DFT results

[r²SCAN] In2La3 [Immm]: shear modulus = 21.4 GPa, Young's modulus = 55.1 GPa, Poisson ratio = 0.29, density = 6.67 g/cm³, hydrostatic bulk modulus = 39.4 GPa, universal anisotropy index = 1.4